DFT results

compound & symmetry & theory & result \\
\hline
Ba$_2$RaAl$_3$Si$_3$H$_3$ & R3 & HSE06 & conventional cell volume (hexagonal axes, 36 atoms) 770.1 Å³; volume per atom 21.39 Å³ \\
Sr24Hf5ZrO36 & P-3 & r2SCAN & conventional cell volume 1035 Å³; number of formula units Z 1 \\
Nb$_2$Mo$_3$ & R$\bar{3}$m & LDA & conventional cell volume (hexagonal axes) 236.2 Å³; number of atoms in the cell 15 \\
Sr$_4$PdAg$_3$ & R$\bar{3}$m & r²SCAN+rVV10 & conventional cell volume (hexagonal axes) 666.4 Å³; number of formula units Z 3 \\
Zr$_2$TaMoC$_4$ & C2/m & PBE & conventional cell volume 188.9 Å³; number of formula units Z 2 \\
ZnSeO3 & Pbca & r²SCAN+rVV10 & conventional cell volume 525.6 Å³; number of formula units Z 8 \\
Cd$_3$AsCl$_3$ & Pm & r2SCAN & conventional cell volume (7 atoms) 218.8 Å³; volume per atom 31.25 Å³ \\
V$_2$Ni & Fmmm & r²SCAN-L & conventional cell volume (Z = 4) 147.6 Å³; volume per atom 12.30 Å³ \\
Rb$_2$AuI & R$\bar{3}$m & PBEsol & conventional cell volume (hexagonal axes, 12 atoms) 534.9 Å³ \\
Y$_2$HfP$_3$ & P$\bar{3}$m1 & r2SCAN & conventional cell volume (6 atoms) 125.6 Å³; volume per atom 20.93 Å³ \\
Zr$_2$O$_2$Te & I4/mmm & r2SCAN & conventional cell volume (10 atoms) 158.4 Å³ \\
HfPt$_2$Cu & I4/mmm & PBEsol & conventional cell volume (Z = 2) 121.6 Å³ \\
Y2Zn3Si & Pmc21 & r2SCAN & conventional cell volume (Z = 2) 233.9 Å³; volume per atom 19.49 Å³ \\
SnF4 & I4/mmm & rVV10 & conventional cell volume (Z = 2) 134.6 Å³ \\
Cs$_2$CoSe$_2$F & P$\bar{3}$m1 & HSE06 & conventional cell volume (Z = 1) 146.6 Å³ \\
Zr2O & I41/amd & r2SCAN & conventional cell volume 191.3 Å³; number of atoms in the cell 12 \\